{"formula": "Ta-Pt compound TaPt2", "sg": "I4/mmm, no. 139", "xc": "LDA", "cell volume V [Å³]": 93.36, "number of atoms in the cell": 6}
{"formula": "ordered ReSe0.75S1.25", "sg": "P1, no. 1", "xc": "r2SCAN+rVV10", "cell volume V [Å³]": 233.3, "number of atoms in the cell": 12}
{"formula": "B5NPSb3", "sg": "Cm, no. 8", "xc": "r²SCAN", "cell volume V (20 atoms) [Å³]": 283.4}
{"formula": "BiSn2Pt3Hf2Lu", "sg": "C222_1, no. 20", "xc": "r²SCAN", "cell volume V [Å³]": 799.9, "number of atoms in the cell": 36}
{"formula": "MoWP2Cl2", "sg": "P-6m2, no. 187", "xc": "PBE+D3(BJ)", "cell volume V [Å³]": 102.1, "number of formula units Z": 1, "volume per atom [Å³]": 17.02}
{"formula": "Cs2AgSbF6", "sg": "Fm-3m", "xc": "PBEsol", "cell volume V [Å³]": 780.9, "number of formula units Z": 4}
{"formula": "Ta-W compound TaW7", "sg": "P4/mmm, no. 123", "xc": "r²SCAN", "cell volume V (8 atoms) [Å³]": 128.9}
{"formula": "Cd2YPO6", "sg": "R-3", "xc": "r²SCAN", "cell volume V (hexagonal axes) [Å³]": 336.1, "number of atoms in the cell": 30, "volume per atom [Å³]": 11.20}
{"formula": "LiNi", "sg": "Pm-3m", "xc": "PBE", "cell volume V [Å³]": 22.44, "number of formula units Z": 1}
{"formula": "lanthanum titanium indium carbide LaTi2InC", "sg": "P4/mmm, no. 123", "xc": "SCAN+rVV10", "cell volume V [Å³]": 98.75, "number of atoms in the cell": 5, "volume per atom [Å³]": 19.75}
{"formula": "sodium lanthanum sulfide (NaLaS2)", "sg": "R-3m, no. 166", "xc": "r2SCAN+rVV10", "cell volume V (hexagonal axes, Z = 9) [Å³]": 920.5}
{"formula": "D022 tantalum trialuminide", "xc": "PBEsol", "cell volume V (8 atoms) [Å³]": 124.8}
{"formula": "nickel zirconium oxide NiZr2O5", "sg": "Cmmm, no. 65", "xc": "r2SCAN+U", "cell volume V [Å³]": 2093, "number of formula units Z": 20}
{"formula": "MoTa8Sr15O24N8", "sg": "P1, no. 1", "xc": "r²SCAN", "cell volume V [Å³]": 827.1, "number of atoms in the cell": 56}
{"formula": "rubidium calcium chloride (RbCaCl3)", "sg": "Pnma, no. 62", "xc": "r2SCAN+rVV10", "cell volume V (Z = 4) [Å³]": 587.2, "volume per atom [Å³]": 29.36}
{"formula": "Ni6BSi2", "sg": "P-62m", "xc": "MACE-MPA-0 (machine-learned potential)", "cell volume V (Z = 1) [Å³]": 92.49}